DFT results

[DFT-r2SCAN] Sr₂MgPd₄In₃ (No. 115): Pd 4d PDOS per atom integrated over occupied states = 9.5, centre of gravity of the occupied Pd 4d states with respect to the Fermi energy = -3.04 eV, In 5s PDOS per atom integrated over occupied states = 1.4, centre of gravity of the occupied In 5s states with respect to the Fermi energy = -5.73 eV, In 5p PDOS per atom integrated over occupied states = 2.4, centre of gravity of the occupied In 5p states with respect to the Fermi energy = -2.39 eV
[r2SCAN+U+rVV10] C₄H₁₆Mn₂N₂O₁₄P₂ (No. 14): C 2p PDOS per atom integrated over occupied states = 2.2, carbon 2p band centre (filled states only, valence band top at zero) = -6.62 eV, P 3p PDOS per atom integrated over occupied states = 1.1, phosphorus 3p band centre (filled states only, valence band top at zero) = -6.16 eV, O 2p PDOS per atom integrated over occupied states = 5.0, oxygen 2p band centre (filled states only, valence band top at zero) = -4.40 eV
[r2SCAN+U] NaFeTiO4 (Pmc21): Fe 3d PDOS per atom integrated over occupied states = 5.6, iron 3d band centre (filled states only, valence band top at zero) = -5.89 eV, Ti 3d PDOS per atom integrated over occupied states = 1.9, titanium 3d band centre (filled states only, valence band top at zero) = -3.71 eV, O 2p PDOS per atom integrated over occupied states = 5.1, oxygen 2p band centre (filled states only, valence band top at zero) = -2.89 eV
[r2SCAN+rVV10] Ca₂Ga₂Se₂S₃ (No. 164): Ga 4s PDOS per atom integrated over occupied states = 1.0, gallium 4s band centre (filled states only, valence band top at zero) = -7.14 eV, Ga 4p PDOS per atom integrated over occupied states = 1.7, Se 4p PDOS per atom integrated over occupied states = 4.4, selenium 4p band centre (filled states only, valence band top at zero) = -2.66 eV, S 3p PDOS per atom integrated over occupied states = 5.2
[DFT-r2SCAN] LaPdPtIn (P-6m2): Pt 5d PDOS per atom integrated over occupied states = 9.0, centre of gravity of the occupied Pt 5d states with respect to the Fermi energy = -3.22 eV, In 5s PDOS per atom integrated over occupied states = 1.2, centre of gravity of the occupied In 5s states with respect to the Fermi energy = -6.12 eV, In 5p PDOS per atom integrated over occupied states = 2.0, centre of gravity of the occupied In 5p states with respect to the Fermi energy = -2.99 eV
[r2SCAN+rVV10] Rb₂SnBr₅Cl (No. 107): Rb 4p PDOS per atom integrated over occupied states = 6.0, rubidium 4p band centre (filled states only, valence band top at zero) = -9.28 eV, Sn 5s PDOS per atom integrated over occupied states = 1.1, tin 5s band centre (filled states only, valence band top at zero) = -7.54 eV, Sn 5p PDOS per atom integrated over occupied states = 1.9, Br 4p PDOS per atom integrated over occupied states = 5.4
[DFT-r2SCAN] ScTiNiSi2 (C2/m): Sc 3d PDOS per atom integrated over occupied states = 2.0, centre of gravity of the occupied Sc 3d states with respect to the Fermi energy = -2.33 eV, Ti 3d PDOS per atom integrated over occupied states = 2.9, centre of gravity of the occupied Ti 3d states with respect to the Fermi energy = -1.51 eV, Ni 3d PDOS per atom integrated over occupied states = 8.9, centre of gravity of the occupied Ni 3d states with respect to the Fermi energy = -2.46 eV
[DFT-r2SCAN] CaZr₂N₃ (No. 71): Zr 4d PDOS per atom integrated over occupied states = 2.4, centre of gravity of the occupied Zr 4d states with respect to the Fermi energy = -4.25 eV, N 2p PDOS per atom integrated over occupied states = 4.2, centre of gravity of the occupied N 2p states with respect to the Fermi energy = -4.24 eV
[DFT-r2SCAN] La₃PtAu₂ (No. 71): Au 5d PDOS per atom integrated over occupied states = 9.5, centre of gravity of the occupied Au 5d states with respect to the Fermi energy = -5.30 eV
[r2SCAN+rVV10] B₃N₃H₃F₃ (No. 167): F 2p PDOS per atom integrated over occupied states = 5.5, fluorine 2p band centre (filled states only, valence band top at zero) = -4.80 eV
[DFT-r2SCAN] Cs₄Mo₅O₁₅(P₂O₇) (No. 20): O 2p PDOS per atom integrated over occupied states = 4.8, oxygen 2p band centre (filled states only, valence band top at zero) = -2.13 eV
[DFT-r2SCAN] RbAg₃SeS (No. 12): S 3p PDOS per atom integrated over occupied states = 5.0, sulfur 3p band centre (filled states only, valence band top at zero) = -2.69 eV
[r2SCAN+rVV10] LaYAsS (R3m): La 5d PDOS per atom integrated over occupied states = 2.1, La 4f PDOS per atom integrated over occupied states = 0.2, centre of gravity of the occupied La 4f states with respect to the Fermi energy = -2.46 eV, Y 4d PDOS per atom integrated over occupied states = 2.0, As 4s PDOS per atom integrated over occupied states = 1.5, centre of gravity of the occupied As 4s states with respect to the Fermi energy = -10.91 eV
[DFT-r2SCAN] ErNi₂P₂ (No. 139): Er 5d PDOS per atom integrated over occupied states = 2.4, Ni 3d PDOS per atom integrated over occupied states = 8.9, centre of gravity of the occupied Ni 3d states with respect to the Fermi energy = -2.60 eV, P 3p PDOS per atom integrated over occupied states = 3.7, centre of gravity of the occupied P 3p states with respect to the Fermi energy = -5.49 eV
[r2SCAN+U] Ce₇TcBr₁₂ (No. 148): Br 4p PDOS per atom integrated over occupied states = 5.4, centre of gravity of the occupied Br 4p states with respect to the Fermi energy = -5.36 eV
[DFT-r2SCAN] KNa₂ZnF₆ (No. 14): K 3p PDOS per atom integrated over occupied states = 6.0, centre of gravity of the occupied K 3p states with respect to the Fermi energy = -10.15 eV, Zn 3d PDOS per atom integrated over occupied states = 9.6, centre of gravity of the occupied Zn 3d states with respect to the Fermi energy = -4.84 eV, F 2p PDOS per atom integrated over occupied states = 5.7, centre of gravity of the occupied F 2p states with respect to the Fermi energy = -1.81 eV